Calculated properties

## V4Fe5Ge (P4/mmm)
TPSS results
remark: doubtful; another spin order may be lower
magnetic moment per formula unit: 3.80 μB

## MnSnCl4 (Fdd2)
r2SCAN+U results
total spin moment per formula unit: 0.00 μB

## tetragonal Sb5SiTi10 (I422)
r2SCAN results
remark: the magnetic order is undecided
total magnetic moment: 0.59 μB per formula unit

## monoclinic As4CsGaSi3 (Cm)
r2SCAN results
magnetic moment: 0.00 μB per formula unit

## tetragonal BiF2OTl (P4/nmm)
vdW-DF-cx results
M_tot: 0.00 μB per formula unit

## rhombohedral FeLaO3 (R-3c)
r2SCAN results
remark: other calculations of this phase find no net moment
total magnetic moment: 4.02 μB/formula unit

## hexagonal GaGe2Ni3 (P6/mmm)
r2SCAN results
net moment per formula unit: 0.00 μB

## monoclinic Cl2Mn4O7SiTe (P21/m)
r2SCAN+U+rVV10 results
magnetic moment: 0.00 μB/formula unit